DFT-LDA run on RuTeZr [F-43m], +2.4% uniaxial deformation along [111] finished: strain energy per atom = 5.974 meV/atom, applied uniaxial stress (σ > 0 for tension) = 3.979 GPa
r²SCAN run on ordered Ge0.75Si0.25 [R3m], +2% equibiaxial strain in (0001), other strain components zero finished: strain energy per atom = 10.08 meV/atom, mean in-plane stress σ∥ (positive = tensile) = 3.688 GPa
PET-OMAD-S (machine-learned potential) run on cadmium diarsenide (CdAs2) [I4_122], +0.8% uniaxial deformation along [001] finished: strain energy per atom = 0.252 meV/atom, applied uniaxial stress (σ > 0 for tension) = 0.400 GPa
mBEEF run on ScGa2AlN4 [Cmmm], +1% biaxial strain in the (010) plane finished: strain energy per atom = 2.710 meV/atom, mean in-plane stress σ∥ (positive = tensile) = 3.310 GPa
r2SCAN+D3(BJ) run on Mg2S3TeZn2 [Amm2], uniaxial strain ∥ [010]: -3.6%, transverse dimensions constant finished: strain energy per atom = 10.16 meV/atom, applied uniaxial stress (σ > 0 for tension) = -4.014 GPa
GFN1-xTB (tight binding) run on ordered Sn0.375Ge0.625 [P-4m2], under biaxial strain of +1.5% in the (110) plane finished: strain energy per atom = 3.104 meV/atom, mean in-plane stress σ∥ (positive = tensile) = 1.200 GPa
PBEsol+D3(BJ) run on HgMg2S4Zn [Cm], +3% equibiaxial strain in (010), other strain components zero finished: strain energy per atom = 18.09 meV/atom, mean in-plane stress σ∥ (positive = tensile) = 4.190 GPa
PBEsol+D3(BJ) run on SrZnO2 [R-3m], -2.4% biaxial strain in the (0001) plane finished: strain energy per atom = 6.569 meV/atom, mean in-plane stress σ∥ (positive = tensile) = -2.409 GPa
PET-OMAD-S+D3(BJ) (machine-learned potential) run on hafnium(IV) oxide (HfO2) [Pmn2_1], [100]–[010] shear strain: +2.25% finished: strain energy per atom = 1.710 meV/atom, shear stress component = 2.255 GPa
DFT-LDA run on Ag3KSe4Zr [P-43m], +1.6% uniaxial deformation along [110] finished: strain energy per atom = -0.080 meV/atom, applied uniaxial stress (σ > 0 for tension) = -0.059 GPa
SevenNet-0 (machine-learned potential) run on N3YZr2 [I4/mmm], under biaxial strain of -0.5% in the (001) plane finished: strain energy per atom = 0.990 meV/atom, mean in-plane stress σ∥ (positive = tensile) = -2.446 GPa
GGA-PBEsol run on scheelite-type yttrium vanadate [I4_1/a], +1% uniaxial deformation along [001] finished: strain energy per atom = 0.580 meV/atom, applied uniaxial stress (σ > 0 for tension) = 1.591 GPa